Simulation summary

Within r2SCAN meta-GGA, Y2WO6 [P2_12_12_1, No. 19] is found to have a ΔE(VB1–VB2) of 0.00 eV.
CaHgCdF6 [P4_2nm, No. 102] was studied in r2SCAN meta-GGA, where its ΔE(VB1–VB2) equals 0.00 eV.
Sn4I7Br [P3m1, No. 156] was studied in r2SCAN+rVV10, where its ΔE(VB1–VB2) equals 0.09 eV.
Lu2Br3 [C2/m, No. 12] was studied in r2SCAN+rVV10, where its ΔE(VB1–VB2) equals 0.27 eV.
Within r2SCAN meta-GGA, RbGaO2 [Pbca, No. 61] is found to have a ΔE(VB1–VB2) of 0.00 eV.
RbSrSbCl6 [P312, No. 149] was studied in r2SCAN+rVV10, where its ΔE(VB1–VB2) equals 1.22 eV.
Ba2(PO4)I [P2_1/c, No. 14] was studied in r2SCAN meta-GGA, where its ΔE(VB1–VB2) equals 0.00 eV.
Within r2SCAN+rVV10, Cs2NaAcI6 [Fm-3m, No. 225] is found to have a ΔE(VB1–VB2) of 0.00 eV.
Tl2TeI4Cl2 [C2/m, No. 12] was studied in r2SCAN+rVV10, where its ΔE(VB1–VB2) equals 0.36 eV.
Within r2SCAN+rVV10, Ca2ZnBi2 [P2_1/c, No. 14] is found to have a ΔE(VB1–VB2) of 0.00 eV.
Within r2SCAN meta-GGA, LiMg4Os2H13 [P6_3/mmc, No. 194] is found to have a ΔE(VB1–VB2) of 0.00 eV.
RbLiSeO4 [P6_3, No. 173] was studied in r2SCAN meta-GGA, where its ΔE(VB1–VB2) equals 0.00 eV.
Within r2SCAN+rVV10, Na2HgCl4 [Cmmm, No. 65] is found to have a ΔE(VB1–VB2) of 0.00 eV.
K2BaZn2Se4 [C2/m] was studied in r2SCAN+rVV10, where its ΔE(VB1–VB2) equals 0.14 eV.
LiTaF6 [R-3] was studied in r2SCAN meta-GGA, where its ΔE(VB1–VB2) equals 0.00 eV.
C16H17N5O2 [Cc, No. 9] was studied in r2SCAN+rVV10, where its ΔE(VB1–VB2) equals 0.00 eV.